Computed values

- ZrHg2GeTe (space group P4/nmm, No. 129): r²SCAN unit-cell volume 248.5 Å³, number of formula units Z 2
- TiWO5 (space group Pmn21, No. 31): LDA unit-cell volume 179.0 Å³, number of atoms in the cell 14
- ThZrO4 (space group P2/c, No. 13): r²SCAN0 unit-cell volume (Z = 2) 161.4 Å³
- Rh4Sn3Bi (space group Pm, No. 6): r²SCAN unit-cell volume (Z = 1) 153.4 Å³, volume per atom 19.18 Å³
- HfSnS2Se2 (space group Pm, No. 6): PBE+D3(BJ) unit-cell volume 143.4 Å³, number of formula units Z 1
- Fe2PtPd (space group Pmmm): SevenNet-0 (machine-learned potential) unit-cell volume (4 atoms) 55.30 Å³, volume per atom 13.83 Å³
- ordered ScSe0.2S0.8 (space group Immm, No. 71): LDA unit-cell volume (20 atoms) 340.6 Å³, volume per atom 17.03 Å³
- ordered Mg0.8Zn0.2Se (space group P21, No. 4): r²SCAN+rVV10 unit-cell volume (20 atoms) 506.2 Å³
- ScInPbBr6 (space group P312, No. 149): PET-OMat-S (machine-learned potential) unit-cell volume (Z = 1) 342.7 Å³
- C6H12PON3 (space group R3m): r²SCAN+rVV10 unit-cell volume (hexagonal axes, Z = 3) 529.2 Å³
- In7P5As2 (space group R3m): PBEsol unit-cell volume (hexagonal axes, 42 atoms) 1099 Å³, volume per atom 26.17 Å³
- BaY2Se4 (space group Pm): HSEsol unit-cell volume 223.9 Å³, number of atoms in the cell 7, volume per atom 31.98 Å³